Computed values

crystal & symmetry & case & method & remark & valence band maximum below the vacuum level [eV] \\
\hline
BeO & P42/mnm & (100) surface, ending in BeO over BeO, from the bulk band edges & r²SCAN & - & 7.48 \\
BaBi2O6 & P-31m & (0001) surface & r²SCAN+rVV10 & - & 5.20 \\
Cd$_{2}$HgO$_{3}$ & R$\bar{3}$m, no. 166 & (10$\bar{1}$4) face & r²SCAN & - & 5.17 \\
GaBi$_{3}$S$_{6}$ & Cmc2$_{1}$, no. 36 & (010) face, terminated by 2 S over S, from the bulk band edges & r²SCAN+rVV10 & - & 6.55 \\
Ag$_{2}$Ca$_{3}$F$_{8}$ & P2/m, no. 10 & (100) face, 20.0 Å slab & LDA & doubtful: the result may owe much to the strain of another method's geometry & 6.03 \\
In$_{4}$CdP$_{4}$S & R3m, no. 160 & (11$\bar{2}$0) face, terminated by In4CdP4S over In4CdP4S, from the bulk band edges & HSE & - & 5.57 \\
delta-GeS$_{2}$ & I4$_{1}$/acd, no. 142 & (110) face, terminated by a half layer of S over GeS, from the bulk band edges & HSE & - & 7.22 \\
PbLa2Se4 & I-42d & (100) surface & r²SCAN+rVV10 & - & 5.07 \\
C$_{8}$H$_{4}$ClN$_{2}$OTl & P2$_{1}$/c, no. 14 & (012) face, terminated by H over 2 H (out of TlH$_{2}$), Tl (out of TlH$_{2}$) and C, from the bulk band edges & r²SCAN+rVV10 & - & 5.22 \\
alpha-FeP4 & P21/c & (131) surface, ending in 7 P over 5 P, from the bulk band edges & r²SCAN & - & 5.44 \\
pseudowollastonite-type SrSiO$_{3}$ & - & (10$\bar{1}$) face, terminated by O over Sr, from the bulk band edges & r²SCAN & - & 7.20 \\
Au$_{2}$PtMgO$_{4}$ & P2/m, no. 10 & (001) face, terminated by 2 O over MgPt, from the bulk band edges & HSE & - & 8.13 \\
Rb2SnTe5 & I4/mcm & (110) surface, ending in half a plane of Rb over Te, from the bulk band edges & HSE & - & 3.41 \\
ZrSeS$_{2}$ & P2$_{1}$/m, no. 11 & (102) face, terminated by a half layer of S over a half layer of S, Zr, a half layer of S, Se, Se, a half layer of S and Zr, from the bulk band edges & r²SCAN+rVV10 & - & 5.41 \\
Sr4As2Te & Fd-3m & (100) surface, ending in half a plane of Te over 2 Sr, from the bulk band edges & r²SCAN+rVV10 & - & 3.95 \\
Mg$_{3}$Tl$_{2}$Cl$_{8}$ & C2/m, no. 12 & (100) face & r²SCAN+rVV10 & - & 6.14 \\